Crystal & Symmetry & Case & Theory & Remark & Result \\
\hline
BaGe2O5 & Cmce & - & DFT-r2SCAN & - & thermal pressure slope ∂P_th/∂T along a at room temperature 3.5 MPa/K; thermal pressure slope ∂P_th/∂T along b at room temperature 3.0 MPa/K; c-axis thermal pressure coefficient at room temperature 3.1 MPa/K \\
In4As3P & Pmm2 & neutral As vacancy, site 1c at 0.5 0 0.25, As-rich & r²SCAN+rVV10 & - & unrelaxed defect formation energy 2.85 eV \\
Li3SeH & Pm-3m & - & HSE06+BSE & - & binding energy E_b of the lowest-energy direct exciton 0.378 eV; excitation energy of the lowest-lying bright excitonic state 4.685 eV; 589 nm refractive index with excitonic contributions included 2.608 \\
HgCd₂SSe₂ & Imm2 & - & DFT-PBEsol & - & K_0 55 GPa \\
ZnGaAsS & R3m & N on S's site & DFT-HSE06 & - & charge-state transition level (0/-) referenced to the VBM 0.04 eV; charge-state transition level (0/-) under the CBM 1.87 eV \\
Sc₂GeS₄ & Pnma & - & DFT-HSE06 & - & high-frequency dielectric constant ε_∞ 7.48; refractive index 2.74; birefringence δ 0.152; reflectance R (hν < E_g) 0.216; α_e 24.2 Å³ per formula unit \\
Mg₂Zn₄S₅Se & Cm & neutral S-site vacancy (V(S)) (site 3 of 5), pure-element reservoirs, 36-atom supercell & SevenNet-0 (machine-learned potential) & - & E_f 4.12 eV \\
SnTaS₂ & P6₃/mmc & - & Meep, on r²SCAN & - & wire-grid PER at 248 nm 53.6 dB; optical transmission through the wire-grid polarizer (WGP) at 248 nm 42 % \\
monoclinic hafnia & P2₁/c & In dopant on a Hf site (In(Hf)) & DFT-HSE06 & the host may rearrange around In_Hf(+1) & charge-state transition level (+/0) referenced to the VBM 0.35 eV; charge-state transition level (+/0) under the CBM 5.34 eV \\
CdSe(0001)–RhGa interface & - & - & DFT-r2SCAN & - & interfacial energy σ 0.92 J m-2 \\
Sr₃LaY₃Te₈ & R3̄m & - & r²SCAN+rVV10 & - & E_form -1.81 eV atom⁻¹ \\
C₅H₄Br₂OS₂ & C2/c & P = 2 GPa & DSH & - & calculated min. direct gap 4.215 eV \\